Simulation summary

WHfZr2N4 (C2/m, no. 12) by SevenNet-l3i5 (machine-learned potential) => unit cell volume 187.0 Å³, number of atoms in the cell 16
Ba2MgH6 (P-3m1) by WC => unit cell volume 122.2 Å³, number of atoms in the cell 9
Mn2CuScS4 (P4/mmm, no. 123) by DFT-PBE => unit cell volume (Z = 1) 129.0 Å³
Pt4Fe (C2/m, no. 12) by DFT-PBEsol => unit cell volume (10 atoms) 144.5 Å³
DyNi2As4 (Fddd) by DFT-PBE => unit cell volume (Z = 8) 1087 Å³
Au4NbTa7 (I4mm, no. 107) by DFT-r2SCAN => unit cell volume 424.6 Å³, number of formula units Z 2
NbCuS2 (P6_3/mmc, no. 194) by DFT-r2SCAN => unit cell volume 143.7 Å³, number of formula units Z 2
Cd3MgTe4 (R3m, no. 160) by DFT-PBEsol => unit cell volume (hexagonal axes) 815.2 Å³, number of formula units Z 3
Mn3Ba5O12 (R-3m, no. 166) by r²SCAN+U => unit cell volume (hexagonal axes, Z = 3) 922.8 Å³
NiBa2Si (Pbcm, no. 57) by DFT-r2SCAN => unit cell volume 447.5 Å³, number of atoms in the cell 16, volume per atom 27.97 Å³
Ti3MgN (Pm-3m, no. 221) by DFT-PBEsol => unit cell volume 71.54 Å³, number of atoms in the cell 5
Na2O (Fm-3m) by SCAN => unit cell volume (Z = 4) 164.5 Å³